Computed values

| Formula | Space group | System | Method | Remark | Result |
|---|---|---|---|---|---|
| Sr3Sn2O7(100)/BaZnOS(010) heterojunction | - | - | r2SCAN+rVV10 with HSE06 band edges | - | valence offset (film less substrate) -0.09 eV; conduction offset (film less substrate) 0.66 eV |
| (100) RuZr5Sb2 surface | Pbcn | - | DFT-PBEsol | - | surface energy 1.35 J/m² |
| bilayer GeAs | - | - | r2SCAN+rVV10 | this method failed a lab check: normal stiffness | normal stiffness 33.9 GPa/nm |
| Al5CuTe8 | C2 | - | r2SCAN+rVV10 | - | field gradient Vzz (Cu) 0.41 ×10²¹ V/m²; field gradient's asymmetry (Cu) 0.97; quadrupole coupling size (Cu) 2.21 MHz; highest NQR line (Cu) 1.27 MHz |
| germanium disulfide | Ibam | at 600 K | r2SCAN+rVV10 | - | frequency below which heat is carried in 100 nm grains (50%) 103 cm-1; frequency below which heat is carried in 100 nm grains (90%) 238 cm-1 |
| ReSc2Si2 | C2/m | - | DFT-r2SCAN | - | bulk modulus 128 GPa |
| RuScSb | Pnma | - | DFT-r2SCAN | - | field gradient Vzz (Sc) -3.17 ×10²¹ V/m²; field gradient's asymmetry (Sc) 0.39; quadrupole coupling size (Sc) 16.9 MHz; highest NQR line (Sc) 3.56 MHz; field gradient Vzz (Ru) -6.98 ×10²¹ V/m²; field gradient's asymmetry (Ru) 0.89 |
| amorphous Zr63Al22Cu15 | - | - | DFT-r2SCAN | a learned potential made the glass | density 6.08 g/cm³ |
| C4H12Cl2CuN20 | P4nc | - | r2SCAN+rVV10 | - | electrons per atom (filled shells, Cu 3d) 9.2; band centre from the valence band top (filled shells, Cu 3d) -2.63 eV; electrons per atom (filled shells, C 2p) 1.7; band centre from the valence band top (filled shells, C 2p) -6.56 eV; electrons per atom (filled shells, N 2p) 3.1; band centre from the valence band top (filled shells, N 2p) -5.21 eV |
| Ca2Au3ZnSn4 | P-4m2 | - | DFT-r2SCAN | - | resistivity times mean free path along worst axis 38.9 ×10⁻¹⁶ Ω m² |
| ZnGd2BaO5 | Pnma | at 300 K | DFT-r2SCAN | - | median free path (heat carriers) 33 nm; median speed (heat carriers) 2.5 km/s; median lifetime (heat carriers) 13 ps |
| ZnRh2Ba | R-3m | - | DFT-r2SCAN | - | shear modulus 29.1 GPa; Young's modulus 77.9 GPa; Poisson ratio 0.34; density 7.21 g/cm³; hydrostatic bulk modulus 74.0 GPa; universal anisotropy index 5.0 |
| HgHI | P1 | 2D form, 2 layers | PBEsol+D3 | - | theoretical band gap 1.74 eV |
| V3CSe3 | P21/m | - | DFT-r2SCAN | - | formation energy -0.76 eV per atom |
| Y3HfAl8 | P3m1 | - | DFT-r2SCAN | - | resistivity times mean free path along worst axis 33.0 ×10⁻¹⁶ Ω m² |
| BiAlB2O6 | C2 | - | DFT-r2SCAN | - | energy above hull 26 meV/atom; cohesive energy 5.99 eV/atom; density 4.35 g/cm³; formation energy with spin-orbit coupling -2.411 eV/atom |
| Cd4MgTe5 | I-4m2 | V_Te, site 2c at 0 0.5 0.25 | DFT-HSE06 | - | transition level above valence band (+2/0) 1.10 eV; transition level below conduction band (+2/0) 0.76 eV; transition level above valence band (0/-2) 1.80 eV; transition level below conduction band (0/-2) 0.06 eV |
| CdAt | P-3m1 | - | r2SCAN+rVV10 | - | formation energy -0.33 eV per atom |
| Mo2Sb3 | C2/m | - | DFT-r2SCAN | - | elastic constant (C11) 190 GPa; elastic constant (C12) 76.4 GPa; elastic constant (C13) 56.0 GPa; elastic constant (C22) 177 GPa; elastic constant (C23) 62.8 GPa; elastic constant (C33) 250 GPa |
| RbLiMoO4 | Cc | O vacancy, site 4a at 0.12 0.06 0.78, in the growth that favours it most | r2SCAN with HSE06 band edges | - | formation energy with Fermi level at valence band top (charge +2) -4.27 eV; formation energy with Fermi level at valence band top (charge +1) -0.99 eV; formation energy with Fermi level at valence band top (charge 0) 2.04 eV; formation energy with Fermi level at valence band top (charge -1) 7.94 eV |
| BiPb3Pt | P42/mnm | - | DFT-r2SCAN | - | density of states within about 0.4 eV of the Fermi level 0.415 states/eV per atom |
| MgPd5Sb | P4/mmm | - | DFT-r2SCAN | - | states at the Fermi level per eV per atom of its element (Pd 4d) 0.15; states at the Fermi level per eV per atom of its element (Sb 5s) 0.052; states at the Fermi level per eV per atom of its element (Sb 5p) 0.35 |
| Pd3Cu2Zn | P4/mmm | - | DFT-r2SCAN | - | electrons per atom (filled shells, Pd 4d) 9.5; band centre from the Fermi level (filled shells, Pd 4d) -2.84 eV; electrons per atom (filled shells, Cu 3d) 9.8; band centre from the Fermi level (filled shells, Cu 3d) -2.08 eV; electrons per atom (filled shells, Zn 3d) 10; band centre from the Fermi level (filled shells, Zn 3d) -7.26 eV |
| YSb3S6 | Pmn21 | - | DFT-r2SCAN | - | volume 25.0 Å³ per atom |
| SnY2Se4 | C2/m | - | r2SCAN+rVV10 shifted to the HSE06 gap | - | theoretical onset above band gap 0.64 eV; onset of direct absorption at 10 per μm 2.39 eV; direct absorption at 589 nm 4.2 per μm; efficiency of an ideal solar cell 0.5 μm thick by direct absorption 14.9 % |
| NaAl(PO4)F | C2/c | - | r2SCAN+rVV10 | - | magnetic moment 0.00 μB per atom |
| In(110) on top of YB4(001) | - | - | r2SCAN+rVV10 | - | work of separation 1.98 J/m²; shortest distance across 2.51 Å; contact potential 0.787 eV |
| Sb2Te(0001) on top of Hf2N2S(0001) | - | - | r2SCAN+rVV10 | this method failed a lab check: work of separation | work of separation 0.38 J/m² |
| Cu4In3Sn | Pmm2 | - | DFT-r2SCAN | - | volume 17.7 Å³ per atom |
| Ac3YTl4S8 | R-3m | - | r2SCAN+rVV10 | - | field gradient Vzz (Y) 1.66 ×10²¹ V/m²; field gradient's asymmetry (Y) 0.00; field gradient Vzz (Ac) 16.3 ×10²¹ V/m²; field gradient's asymmetry (Ac) 0.37 |
| BiPtO3 | P21/m | - | DFT-r2SCAN | - | bulk modulus 151 GPa |
| AlGe2Si2As | P3m1 | - | DFT-r2SCAN | - | volume 21.9 Å³ per atom |